{"compound": "NdCoGe", "space_group": "P4/nmm", "system": "double counting: fixed, bands: pbesol, kelvin: 600", "method": "PBEsol+DMFT at 600 K with a fixed double counting", "remark": "4f levels left out", "magnetic-ion share of the DMFT DOS at the gap edge where that share is smaller (0 if gapless or if a wide band sets the gap) [%]": 0.00, "electronic heat capacity coefficient by DMFT [mJ/(mol K²)]": 18.9}
{"compound": "antiperovskite PbLa3C", "method": "DFT (r2SCAN)", "energy above the ground-state hull [meV/atom]": 0.0, "atomisation energy per atom [eV atom⁻¹]": 5.03, "DOS at EF [per eV per atom]": 0.49, "Sommerfeld parameter γ from the bare DOS at EF [mJ/(mol K²)]": 5.80, "calculated density [g/cm³]": 7.34, "ΔEf with SOC [eV atom⁻¹]": -0.588}
{"compound": "zinc blende CoN", "system": "uniaxially strained by -4.5% along [110], zero transverse strain", "method": "PBEsol+DMFT", "linear specific heat coefficient γ [mJ/(mol K²)]": 4.640}
{"compound": "InPd2Zn", "space_group": "P4/mmm", "method": "PBEsol+DMFT", "linear specific heat coefficient γ [mJ/(mol K²)]": 3.504}
{"compound": "InIr4La2Ge3", "space_group": "P-4m2", "method": "DFT (r2SCAN)", "energy above the ground-state hull [meV/atom]": 27, "atomisation energy per atom [eV atom⁻¹]": 5.82, "DOS at EF [per eV per atom]": 0.61, "Sommerfeld parameter γ from the bare DOS at EF [mJ/(mol K²)]": 14.3, "calculated density [g/cm³]": 11.81, "ΔEf with SOC [eV atom⁻¹]": -0.773}
{"compound": "IrFeCaP2", "space_group": "I-4m2", "method": "PBEsol+DMFT", "linear specific heat coefficient γ [mJ/(mol K²)]": 5.880}
{"compound": "La3Pt8Al", "space_group": "R3m", "method": "DFT (r2SCAN)", "energy above the ground-state hull [meV/atom]": 111, "atomisation energy per atom [eV atom⁻¹]": 6.10, "DOS at EF [per eV per atom]": 0.62, "Sommerfeld parameter γ from the bare DOS at EF [mJ/(mol K²)]": 17.5, "calculated density [g/cm³]": 14.11, "ΔEf with SOC [eV atom⁻¹]": -0.999}
{"compound": "AgPdSrBa", "space_group": "Amm2", "method": "DFT (r2SCAN)", "energy above the ground-state hull [meV/atom]": 16, "atomisation energy per atom [eV atom⁻¹]": 3.13, "DOS at EF [per eV per atom]": 0.46, "Sommerfeld parameter γ from the bare DOS at EF [mJ/(mol K²)]": 4.36, "calculated density [g/cm³]": 5.83}
{"compound": "Al2SrTeO6", "space_group": "C2/c", "method": "DFT (r2SCAN)", "CV at 50 K [J/(mol K)]": 28, "CV at 100 K [J/(mol K)]": 75, "CV at 200 K [J/(mol K)]": 142, "CV at 298 K [J/(mol K)]": 181, "CV at 600 K [J/(mol K)]": 226, "CV at 1000 K [J/(mol K)]": 240}
{"compound": "Al2Co2YB", "space_group": "P4/mmm", "method": "DFT (r2SCAN)", "energy above the ground-state hull [meV/atom]": 71, "atomisation energy per atom [eV atom⁻¹]": 4.96, "DOS at EF [per eV per atom]": 0.40, "Sommerfeld parameter γ from the bare DOS at EF [mJ/(mol K²)]": 5.58, "calculated density [g/cm³]": 5.33}
{"compound": "SnBa2Se3F2", "space_group": "Pnma", "method": "r2SCAN+rVV10", "phonon entropy at 50 K [J/(mol K)]": 43.2, "phonon entropy at 100 K [J/(mol K)]": 117.6, "phonon entropy at 200 K [J/(mol K)]": 229.6, "phonon entropy at 298 K [J/(mol K)]": 303.2, "phonon entropy at 600 K [J/(mol K)]": 439.2, "phonon entropy at 1000 K [J/(mol K)]": 540.0}
{"compound": "PdNiLa2Ge4", "space_group": "Amm2", "method": "DFT (r2SCAN)", "energy above the ground-state hull [meV/atom]": 2, "atomisation energy per atom [eV atom⁻¹]": 4.86, "DOS at EF [per eV per atom]": 0.42, "Sommerfeld parameter γ from the bare DOS at EF [mJ/(mol K²)]": 8.00, "calculated density [g/cm³]": 7.52}
{"compound": "Co3Ni", "space_group": "P-6m2", "system": "at 8 GPa", "method": "PBEsol+DMFT", "linear specific heat coefficient γ [mJ/(mol K²)]": 49.08}
{"compound": "SnTeSe4", "space_group": "P2/m", "method": "r2SCAN+rVV10", "phonon entropy at 50 K [J/(mol K)]": 39.6, "phonon entropy at 100 K [J/(mol K)]": 102.0, "phonon entropy at 200 K [J/(mol K)]": 191.4, "phonon entropy at 298 K [J/(mol K)]": 247.8, "phonon entropy at 600 K [J/(mol K)]": 350.4, "phonon entropy at 1000 K [J/(mol K)]": 426.6}
{"compound": "RuV3", "space_group": "Immm", "method": "PBEsol+DMFT", "linear specific heat coefficient γ [mJ/(mol K²)]": 8.016}
{"compound": "AgNi2La2", "space_group": "Cmmm", "method": "PBEsol+DMFT", "linear specific heat coefficient γ [mJ/(mol K²)]": 11.365}
{"compound": "Ir7NiFe4", "space_group": "P-3m1", "method": "DFT (r2SCAN)", "energy above the ground-state hull [meV/atom]": 91, "atomisation energy per atom [eV atom⁻¹]": 6.15, "DOS at EF [per eV per atom]": 0.91, "Sommerfeld parameter γ from the bare DOS at EF [mJ/(mol K²)]": 25.8, "calculated density [g/cm³]": 16.82, "ΔEf with SOC [eV atom⁻¹]": -0.063}
{"compound": "Zn3RuY4", "space_group": "Pmmm", "method": "DFT (r2SCAN)", "energy above the ground-state hull [meV/atom]": 10, "atomisation energy per atom [eV atom⁻¹]": 3.79, "DOS at EF [per eV per atom]": 0.73, "Sommerfeld parameter γ from the bare DOS at EF [mJ/(mol K²)]": 13.68, "calculated density [g/cm³]": 6.22}
{"compound": "Ba4NdMn3O12", "space_group": "R-3m", "method": "r2SCAN+U", "energy above the ground-state hull [meV/atom]": 39, "DOS at EF [per eV per atom]": 0.59, "Sommerfeld parameter γ from the bare DOS at EF [mJ/(mol K²)]": 28.0, "calculated density [g/cm³]": 6.06, "total magnetization excluding 4f moments [μB per formula unit]": 8.31}
{"compound": "ordered IrGa0.75Al0.25", "space_group": "P4/mmm", "method": "DFT (r2SCAN)", "energy above the ground-state hull [meV/atom]": 11, "atomisation energy per atom [eV atom⁻¹]": 5.65, "DOS at EF [per eV per atom]": 0.25, "Sommerfeld parameter γ from the bare DOS at EF [mJ/(mol K²)]": 1.16, "calculated density [g/cm³]": 15.18, "ΔEf with SOC [eV atom⁻¹]": -0.551}
{"compound": "ScRhPtSn", "space_group": "I-4m2", "method": "PBEsol+DMFT", "linear specific heat coefficient γ [mJ/(mol K²)]": 3.088}
{"compound": "Zr2NiAl8", "space_group": "P4/mmm", "method": "PBEsol+DMFT", "linear specific heat coefficient γ [mJ/(mol K²)]": 12.14}
{"compound": "non-crystalline Si0.74Al0.26OxNy (N/(N+O) = 0.08)", "method": "r2SCAN+rVV10", "remark": "a learned potential made the glass", "vibrational entropy S_vib at room temperature [k_B per atom]": 1.66, "zero-point energy [meV/atom]": 102}
{"compound": "Ge2TeSe", "space_group": "R3m", "method": "r2SCAN+rVV10", "CV at 50 K [J/(mol K)]": 45.6, "CV at 100 K [J/(mol K)]": 76.8, "CV at 200 K [J/(mol K)]": 92.8, "CV at 298 K [J/(mol K)]": 96.4, "CV at 600 K [J/(mol K)]": 98.8, "CV at 1000 K [J/(mol K)]": 99.6}
{"compound": "MgCr5S8", "space_group": "I-4m2", "method": "DFT (r2SCAN)", "CV at 50 K [J/(mol K)]": 42, "CV at 100 K [J/(mol K)]": 143, "CV at 200 K [J/(mol K)]": 265, "CV at 298 K [J/(mol K)]": 307, "CV at 600 K [J/(mol K)]": 337, "CV at 1000 K [J/(mol K)]": 344}
{"compound": "NbWCr2", "space_group": "Fm-3m", "method": "DFT (r2SCAN)", "softest optical mode frequency at q = 0 (negative if unstable) [1/cm]": 202.8, "mean linear expansion coefficient α at room temperature [10⁻⁶/K]": 5.540, "Grüneisen parameter at room temperature": 1.595, "isobaric heat capacity at room temperature [J/(mol K)]": 92.84, "third-law entropy at 298.15 K [J/(mol K)]": 106.16}
{"compound": "CoInSn2", "space_group": "C2/m", "method": "PET-OMat, harmonic, at constant volume, on a structure that the potential relaxed and DFT didn't", "lattice specific heat Cv at 298 K (harmonic phonons, ML potential) [J/(mol K)]": 96.4}
{"compound": "Pb3Ba5", "space_group": "I4/mcm", "method": "DFT (r2SCAN)", "energy above the ground-state hull [meV/atom]": 20, "atomisation energy per atom [eV atom⁻¹]": 3.07, "DOS at EF [per eV per atom]": 0.21, "Sommerfeld parameter γ from the bare DOS at EF [mJ/(mol K²)]": 4.00, "calculated density [g/cm³]": 5.99, "ΔEf with SOC [eV atom⁻¹]": -0.760}
{"compound": "Nb4CoS8", "space_group": "P6_3/mmc", "method": "DFT (r2SCAN)", "CV at 50 K [J/(mol K)]": 40, "CV at 100 K [J/(mol K)]": 129, "CV at 200 K [J/(mol K)]": 242, "CV at 298 K [J/(mol K)]": 282, "CV at 600 K [J/(mol K)]": 313, "CV at 1000 K [J/(mol K)]": 320}
{"compound": "compound Ag5Zn8", "method": "DFT (r2SCAN)", "relative volume of formation [%]": -0.829, "formation energy [kJ/mol]": -44.6, "energy with respect to the most stable combination of other phases [kJ/mol]": -14, "E-modulus [GPa]": 151, "bulk modulus B [GPa]": 104, "shear modulus of elasticity [GPa]": 60}
{"compound": "CuPt2Co2(110) slab", "space_group": "Imm2", "system": "6.4 Å thick film", "method": "PBEsol+DMFT", "linear specific heat coefficient γ [mJ/(mol K²)]": 130.00}
{"compound": "HgSbAs", "space_group": "C2/m", "method": "r2SCAN+rVV10", "energy above the ground-state hull [meV/atom]": 117, "atomisation energy per atom [eV atom⁻¹]": 2.09, "DOS at EF [per eV per atom]": 0.32, "Sommerfeld parameter γ from the bare DOS at EF [mJ/(mol K²)]": 2.22, "calculated density [g/cm³]": 8.20, "ΔEf with SOC [eV atom⁻¹]": 0.113}